Computed values

According to rev-vdW-DF2, MgGe2SnTe5 in P3m1, trigonal has a unit cell volume of 256.3 Å³ and a number of formula units Z of 1.
According to r2SCAN, Ca2RuSi2 in C2/m has a cell volume (20 atoms) of 415.2 Å³ and a volume per atom of 20.76 Å³.
At the TPSS level, GaBSb2 in R3m shows a unit cell volume (hexagonal axes, 12 atoms) of 283.5 Å³ and a volume per atom of 23.63 Å³.
At the r2SCAN level, HfIrCoIn in Imm2, orthorhombic shows a volume of the unit cell of 130.3 Å³, a number of formula units Z of 2 and a volume per atom of 16.28 Å³.
According to r2SCAN, Pt4SiGe3 in Pmm2 has a unit cell volume of 159.5 Å³, a number of formula units Z of 1 and a volume per atom of 19.94 Å³.
According to r2SCAN, Li3Ti4SbO12 in R3 has a unit cell volume (hexagonal axes, 60 atoms) of 600.6 Å³ and a volume per atom of 10.01 Å³.
According to LDA, NiRhCl6 in C2, monoclinic has a volume of the conventional unit cell of 315.7 Å³, a number of formula units Z of 2 and a volume per atom of 19.73 Å³.
At the r2SCAN+rVV10 level, CuS2O6F2 in P-1, triclinic shows a conventional cell volume (Z = 1) of 140.0 Å³ and a volume per atom of 12.73 Å³.
At the r2SCAN level, MgPbSn4Se6 in P2/m shows a unit cell volume of 320.9 Å³ and a number of formula units Z of 1.
At the PBEsol level, Pt5AgSi in P4/mmm, tetragonal shows a volume of the conventional unit cell of 107.5 Å³, a number of atoms in the cell of 7 and a volume per atom of 15.36 Å³.
According to PET-OMAD-S (machine-learned potential), Cu3AsP2Cl2 in Fmm2 has a volume of the unit cell (Z = 4) of 606.7 Å³.
At the PBE level, Mn2CuZn in P4/mmm (remark: not the ground state) shows a conventional cell volume (4 atoms) of 53.70 Å³ and a volume per atom of 13.43 Å³.